Sc8Ti9RhB36 in R-3m by r²SCAN, harmonic -> upper-to-lower edge frequency ratio of the lowest phonon band gap (r2SCAN, 1 if no gap) 1.07, phonon zero-point energy computed with the r2SCAN functional 97.1 meV/atom, lattice vibrational entropy (r2SCAN, T = 298 K) 567 J/(mol K)
Hg₃BeSe₄ in I4̄2m by r²SCAN, harmonic -> upper-to-lower edge frequency ratio of the lowest phonon band gap (r2SCAN, 1 if no gap) 1.4, phonon zero-point energy computed with the r2SCAN functional 27.6 meV/atom, lattice vibrational entropy (r2SCAN, T = 298 K) 347.2 J/(mol K)
YTaC₂ in R3̄m by r²SCAN+rVV10, harmonic -> upper-to-lower edge frequency ratio of the lowest phonon band gap (r2SCAN, 1 if no gap) 1.25, phonon zero-point energy computed with the r2SCAN functional 65.0 meV/atom, lattice vibrational entropy (r2SCAN, T = 298 K) 80.4 J/(mol K)
Y₂SiO₄Te in Pbcm by r²SCAN, harmonic -> upper-to-lower edge frequency ratio of the lowest phonon band gap (r2SCAN, 1 if no gap) 1.08, phonon zero-point energy computed with the r2SCAN functional 66.9 meV/atom, lattice vibrational entropy (r2SCAN, T = 298 K) 176.0 J/(mol K)
Ca₄ZrTi₃Ge₄O₂₀ in P1̄ by r²SCAN, harmonic -> upper-to-lower edge frequency ratio of the lowest phonon band gap (r2SCAN, 1 if no gap) 1.04, phonon zero-point energy computed with the r2SCAN functional 70.0 meV/atom, lattice vibrational entropy (r2SCAN, T = 298 K) 598 J/(mol K)
Zr₂TeI₂ in P6₃/mmc by r²SCAN+rVV10, harmonic -> upper-to-lower edge frequency ratio of the lowest phonon band gap (r2SCAN, 1 if no gap) 1.16, phonon zero-point energy computed with the r2SCAN functional 25.9 meV/atom, lattice vibrational entropy (r2SCAN, T = 298 K) 187.5 J/(mol K)
Ac₄N₃ in R3̄m by r²SCAN+rVV10, harmonic -> upper-to-lower edge frequency ratio of the lowest phonon band gap (r2SCAN, 1 if no gap) 1.41, phonon zero-point energy computed with the r2SCAN functional 31.6 meV/atom, lattice vibrational entropy (r2SCAN, T = 298 K) 253.4 J/(mol K)
AgZn₂InS₄ in I4̄2m by r²SCAN, harmonic -> upper-to-lower edge frequency ratio of the lowest phonon band gap (r2SCAN, 1 if no gap) 1.38, phonon zero-point energy computed with the r2SCAN functional 35.6 meV/atom, lattice vibrational entropy (r2SCAN, T = 298 K) 266.4 J/(mol K)
Y7Sc4AlN12 in Pm by r²SCAN, harmonic -> upper-to-lower edge frequency ratio of the lowest phonon band gap (r2SCAN, 1 if no gap) 1, phonon zero-point energy computed with the r2SCAN functional 61.2 meV/atom, lattice vibrational entropy (r2SCAN, T = 298 K) 461 J/(mol K)
Ni₅Ta₃O₁₂ in R3c by r²SCAN, harmonic -> upper-to-lower edge frequency ratio of the lowest phonon band gap (r2SCAN, 1 if no gap) 1.13, phonon zero-point energy computed with the r2SCAN functional 60.7 meV/atom, lattice vibrational entropy (r2SCAN, T = 298 K) 420 J/(mol K)
Pr2MgNiO6 in R-3, element: Ni by r²SCAN, harmonic -> upper-to-lower edge frequency ratio of the lowest phonon band gap (r2SCAN, 1 if no gap) 1.11, phonon zero-point energy computed with the r2SCAN functional 66.4 meV/atom, lattice vibrational entropy (r2SCAN, T = 298 K) 192 J/(mol K), Ni phonon band center from r2SCAN 381 1/cm, r²SCAN average force constant of nickel 600 N/m, 1D u_rms(Ni) at 0 K (r2SCAN) 0.0313 angstrom
BS in P3̄m1 by r²SCAN+rVV10, harmonic -> upper-to-lower edge frequency ratio of the lowest phonon band gap (r2SCAN, 1 if no gap) 1.3, phonon zero-point energy computed with the r2SCAN functional 93.5 meV/atom, lattice vibrational entropy (r2SCAN, T = 298 K) 24.2 J/(mol K)
Be3N2 in R-3c by r²SCAN, harmonic -> upper-to-lower edge frequency ratio of the lowest phonon band gap (r2SCAN, 1 if no gap) 1, phonon zero-point energy computed with the r2SCAN functional 108.4 meV/atom, lattice vibrational entropy (r2SCAN, T = 298 K) 39.5 J/(mol K) [measured: Be3N2 (α, Ia-3): standard entropy 8.2 cal/(mol K) (298 K)]
Mg₃Ga₂S₆ in R3̄m by r²SCAN+rVV10, harmonic -> upper-to-lower edge frequency ratio of the lowest phonon band gap (r2SCAN, 1 if no gap) 1.04, phonon zero-point energy computed with the r2SCAN functional 43.5 meV/atom, lattice vibrational entropy (r2SCAN, T = 298 K) 286 J/(mol K)
CaHfSb₂ in R3̄m by r²SCAN+rVV10, harmonic -> upper-to-lower edge frequency ratio of the lowest phonon band gap (r2SCAN, 1 if no gap) 1, phonon zero-point energy computed with the r2SCAN functional 23.5 meV/atom, lattice vibrational entropy (r2SCAN, T = 298 K) 159.2 J/(mol K)
BaHgO2 in R-3m by r²SCAN, harmonic -> upper-to-lower edge frequency ratio of the lowest phonon band gap (r2SCAN, 1 if no gap) 1.11, phonon zero-point energy computed with the r2SCAN functional 41.3 meV/atom, lattice vibrational entropy (r2SCAN, T = 298 K) 140.4 J/(mol K)